ThO2 in Fm-3m
functional: rev-vdW-DF2
volume of the conventional unit cell: 175.6 Å³
number of formula units Z: 4
volume per atom: 14.63 Å³

Sr2NdBiO6 in P21/c
functional: r²SCAN
unit-cell volume (20 atoms): 311.8 Å³

CaSc2Ni in P4/mmm, No. 123
functional: r²SCAN
volume of the unit cell: 94.15 Å³
number of formula units Z: 1

YZnPb2 in P4/nmm, No. 129
functional: GGA-PBEsol
unit cell volume (Z = 2): 192.9 Å³

MgPt2In in I4/mmm, No. 139
functional: GGA-PBEsol
volume of the conventional unit cell (Z = 2): 130.2 Å³

AgTl2CrCl6 in C2/m
functional: PET-OMat-S (machine-learned potential)
volume of the unit cell (Z = 2): 519.3 Å³

KCo2Al9 in P6/mmm, No. 191
functional: GGA-PBEsol
unit cell volume (12 atoms): 208.7 Å³

FrNa2LiCu2P2 in C2/m
functional: PET-MAD-S 1.6 (machine-learned potential)
remark: doubtful: it relaxed to a cell whose proportions differ from the given one's by over 8%
unit cell volume: 398.1 Å³
number of formula units Z: 2

TiMo6 in C2/m, No. 12
functional: PET-OMat-S (machine-learned potential)
conventional cell volume (Z = 2): 220.9 Å³

Sn3PbSe4 in Pm-3m, No. 221
functional: AM05
volume of the unit cell: 216.1 Å³
number of formula units Z: 1

La2Cd3Sn3 in R-3m, No. 166
functional: GGA-PBEsol
unit cell volume (hexagonal axes, 24 atoms): 614.2 Å³

SrPdSi in P21/c
functional: r²SCAN
unit-cell volume: 276.2 Å³
number of formula units Z: 4

AgCu2AsSe3S in Cm, No. 8
functional: r²SCAN
volume of the conventional unit cell: 350.1 Å³
number of atoms in the cell: 16

green phase BaYb2CuO5
functional: r2SCAN+U
unit-cell volume (Z = 4): 477.0 Å³

InGa3P2As2 in Amm2, No. 38
functional: PBE+D3(BJ)
volume of the unit cell: 368.7 Å³
number of formula units Z: 2

AgNCO in Cmcm, No. 63
functional: MACE-MPA-0+D3(BJ) (machine-learned potential)
cell volume V (16 atoms): 248.5 Å³